DFT results

We ran r2SCAN+rVV10 on K2S (space group Pnma) and found that its total magnetic moment is 0.00 μB/formula unit. When BaLaSb (space group I4/mmm) is calculated with r2SCAN (remark: the magnetic order is undecided), the total magnetic moment is 0.76 μB/formula unit. We ran r2SCAN on CdZn$_7$ (space group P$\bar{6}$m2) and found that its total magnetic moment is 0.00 μB/formula unit. We ran r2SCAN on B33 HfNi and found that its total magnetic moment is 0.00 μB/formula unit. When MgO$_7$Ti$_3$ (space group P$\bar{1}$) is calculated with r2SCAN, the total magnetic moment is 0.00 μB/formula unit. We ran r2SCAN on B$_2$Co$_9$Ge$_4$ (space group I$\bar{4}$2m) and found that its total magnetic moment is 6.87 μB/formula unit. We ran PBEsol on FeNi$_2$Pt (space group P2/m) (remark: another spin order may be lower) and found that its total magnetic moment is 4.54 μB/formula unit. We ran r2SCAN on MoSn2 (space group I4/mmm) and found that its total magnetic moment is 0.00 μB/formula unit. We ran r2SCAN on Fe$_4$TiZr (space group P$\bar{3}$m1) and found that its total magnetic moment is 7.07 μB/formula unit. We ran r2SCAN on S$_3$Si$_2$Te (space group C2) and found that its total magnetic moment is 0.00 μB/formula unit. When CuInPd$_4$ (space group C2/m) is calculated with r2SCAN, the total magnetic moment is 0.00 μB/formula unit. When Fe3CoSi4 (space group P21) is calculated with r2SCAN (remark: the magnetic order is undecided), the total magnetic moment is 1.0 μB/formula unit.